r²SCAN gives CoFeMn2Ba2P4 (No. 21) a mean density of states in a window of roughly ±0.2 eV centred on EF of 0.675 states/eV per atom.
HSE03 predicts that intermetallic Rh6PdPt (No. 65) has a mean density of states in a window of roughly ±0.2 eV centred on EF of 1.128 states/eV per atom.
r²SCAN+rVV10 predicts that intermetallic Ta2Ru3In (No. 123) has a mean density of states in a window of roughly ±0.2 eV centred on EF of 0.652 states/eV per atom.
optB86b-vdW gives HfTi2Cr2N5 (hafnium titanium chromium nitride) (No. 160) ((0001) biaxial strain, ε = +2.4%) a mean density of states in a window of roughly ±0.2 eV centred on EF of 0.345 states/eV per atom, a spin polarisation in the vicinity of the Fermi level of -7.73 % and a maximum spin magnetic moment on a single atom of 2.598 μB.
r²SCAN gives TaVN (tantalum vanadium nitride) (No. 129) a mean density of states in a window of roughly ±0.2 eV centred on EF of 0.460 states/eV per atom.
GGA-PBEsol predicts that Ba2PdCu (R3m) has a mean density of states in a window of roughly ±0.2 eV centred on EF of 0.905 states/eV per atom, a Voigt–Reuss–Hill shear modulus of 7.42 GPa, an E_Hill of 19.73 GPa, a second-order elastic constant C11 of 48.30 GPa, a second-order elastic constant C12 of 22.41 GPa and a second-order elastic constant C13 of 6.96 GPa.
SCAN gives WB4 (P63/mmc) a mean density of states in a window of roughly ±0.2 eV centred on EF of 0.099 states/eV per atom.
PBEsol+SOC gives Ru5Cu3 (P-6m2) (on the lattice of Ru5Pt3) a mean density of states in a window of roughly ±0.2 eV centred on EF of 0.806 states/eV per atom.
r²SCAN predicts that Ag2AsS3 (No. 44) (remark: doubtful: the average over energy may be far from the value at the Fermi level itself, and can even change the other way) has a mean density of states in a window of roughly ±0.2 eV centred on EF of 0.474 states/eV per atom.
HISS gives intermetallic Ba2Hg (No. 139) a mean density of states in a window of roughly ±0.2 eV centred on EF of 0.916 states/eV per atom and an average electron speed at the Fermi level of 4.597 10⁵ m/s.
LDA gives LaRuGe (P4/nmm) a mean density of states in a window of roughly ±0.2 eV centred on EF of 0.783 states/eV per atom.
WC predicts that LaRuIrP2 (lanthanum ruthenium iridium phosphide) (No. 119) has a mean density of states in a window of roughly ±0.2 eV centred on EF of 0.422 states/eV per atom.
r²SCAN gives Ta3N (tantalum nitride) (No. 187) a mean density of states in a window of roughly ±0.2 eV centred on EF of 0.737 states/eV per atom and an average electron speed at the Fermi level of 3.816 10⁵ m/s.
GGA-PBEsol predicts that intermetallic ZrFeRhGa (No. 216) ((001) biaxial strain, ε = +0.75%) has a mean density of states in a window of roughly ±0.2 eV centred on EF of 0.166 states/eV per atom, an average electron speed at the Fermi level of 2.811 10⁵ m/s, a ΔE vs. the undeformed cell of 1.630 meV per atom and an average in-plane stress (tensile positive) of 2.422 GPa.
HSE gives nickel nitride (No. 182) ((10-10) biaxial strain, ε = +1%) a mean density of states in a window of roughly ±0.2 eV centred on EF of 0.339 states/eV per atom, a ΔE vs. the undeformed cell of 1.821 meV per atom and an average in-plane stress (tensile positive) of 3.072 GPa.
LDA predicts that HfTa3P4 (hafnium tantalum phosphide) (No. 221) (remark: doubtful) has a mean density of states in a window of roughly ±0.2 eV centred on EF of 0.679 states/eV per atom.
MS0 predicts that intermetallic LiRhAl2 (No. 225) has a mean density of states in a window of roughly ±0.2 eV centred on EF of 0.354 states/eV per atom and an average electron speed at the Fermi level of 8.508 10⁵ m/s.
GGA-PBEsol predicts that RbTaBr3 (rubidium tantalum bromide) (No. 194) (in the unit cell of RbVBr3) (remark: doubtful: a missing or small moment may come from starting with too little spin, or none) has a mean density of states in a window of roughly ±0.2 eV centred on EF of 1.412 states/eV per atom.
HSE predicts that Tl4Se5Te (I4/m) (at 1.5 GPa) has a mean density of states in a window of roughly ±0.2 eV centred on EF of 0.397 states/eV per atom.
r²SCAN+SOC predicts that intermetallic MgFePt2 (No. 123) ((001) biaxial strain, ε = +1%) has a mean density of states in a window of roughly ±0.2 eV centred on EF of 0.532 states/eV per atom, a maximum spin magnetic moment on a single atom of 3.366 μB and a magnitude of the largest atomic orbital magnetic moment of 0.057 μB.
r²SCAN gives intermetallic PtCu3 (No. 47) a mean density of states in a window of roughly ±0.2 eV centred on EF of 0.331 states/eV per atom, an average electron speed at the Fermi level of 7.130 10⁵ m/s, a Voigt–Reuss–Hill shear modulus of 59.98 GPa, an E_Hill of 162.5 GPa, a Hill-averaged Poisson ratio of 0.354 and a polycrystalline longitudinal elastic wave velocity vl of 4.569 km/s.
AM05 predicts that intermetallic W3Ag (No. 221) has a mean density of states in a window of roughly ±0.2 eV centred on EF of 0.545 states/eV per atom and an average electron speed at the Fermi level of 6.424 10⁵ m/s.
GGA-PBEsol gives L12 Ni3Ge (Pm-3m) (-3% biaxial strain in the (111) plane) (remark: doubtful: the average over energy may be far from the value at the Fermi level itself, and can even change the other way) a mean density of states in a window of roughly ±0.2 eV centred on EF of 0.550 states/eV per atom.
r²SCAN+D3(BJ)-ATM gives the (0 1 0) face of intermetallic Ru3CuAl6 (No. 38) (8.7 Å slab) a mean density of states in a window of roughly ±0.2 eV centred on EF of 0.382 states/eV per atom.